[r2SCAN] In3Pt12Zr (space group P4/mmm): cell volume V (16 atoms) = 259.0 Å³
[PBE] RuB4 (space group Pnnm): cell volume V (10 atoms) = 82.48 Å³
[r2SCAN+U] Cr2Li7O6F3 (space group P-1): cell volume V = 148.5 Å³, number of formula units Z = 1, volume per atom = 8.250 Å³
[PBEsol] Pd3C (space group P6_322): cell volume V (8 atoms) = 102.1 Å³
[r2SCAN] Ca5Si2As6 (space group Pbam): cell volume V (Z = 2) = 617.8 Å³
[r2SCAN+U] MoWO6 (space group P2_1/c): cell volume V = 428.2 Å³, number of formula units Z = 4
[r2SCAN] TlHCO2 (space group Pnna): cell volume V = 311.6 Å³, number of formula units Z = 4
[SevenNet-l3i5 (machine-learned potential)] AuAg3Zr8Hf4 (space group I4/mmm): cell volume V (32 atoms) = 691.9 Å³
[vdW-DF3-opt1] Ga2Zn3Ni3 (space group Pmmm): cell volume V (Z = 1) = 98.47 Å³, volume per atom = 12.31 Å³
[r2SCAN] Ba4InBi4 (space group P-43n): cell volume V = 3139 Å³, number of atoms in the cell = 72
[r2SCAN] alpha-Sc: cell volume V = 49.81 Å³, number of atoms in the cell = 2, volume per atom = 24.91 Å³
[PBEsol] MnCo3Ru2 (space group Amm2): cell volume V = 134.0 Å³, number of formula units Z = 2
[PBEsol] Cu2SrP (space group I-4m2): cell volume V (8 atoms) = 152.9 Å³, volume per atom = 19.11 Å³
[PET-OMat-S (machine-learned potential)] Rh12ZrHfY2 (space group I4/mmm): cell volume V = 509.7 Å³, number of formula units Z = 2
[PET-OMAD-S (machine-learned potential)] Zn3MgSSe3 (space group Pmm2): cell volume V = 179.1 Å³, number of formula units Z = 1
[r2SCAN+rVV10] Rb2O (space group P21/c): cell volume V (Z = 4) = 298.4 Å³
[r2SCAN] ScAlB2O6 (space group R-3): cell volume V (hexagonal axes, Z = 3) = 267.6 Å³
[HSE06] CdHgS2 (space group Cm): cell volume V = 411.6 Å³, number of atoms in the cell = 16
[PBEsol+D3(BJ)] Ba2Ge2As3P (space group C2): cell volume V = 419.0 Å³, number of formula units Z = 2, volume per atom = 26.19 Å³
[r2SCAN] wurtzite CdO (space group P6_3mc): cell volume V = 64.99 Å³, number of atoms in the cell = 4
[rMS-RPBEl] Hf3N (space group P6_322): cell volume V = 138.2 Å³, number of formula units Z = 2
[WC] Zn2AgZr (space group Fm-3m): cell volume V (Z = 4) = 260.0 Å³
[r2SCAN] Sn2NbLa (space group Amm2): cell volume V (48 atoms) = 1301 Å³
[SevenNet-l3i5 (machine-learned potential)] Cs2AgAlH6 (space group Fm-3m): cell volume V (Z = 4) = 624.4 Å³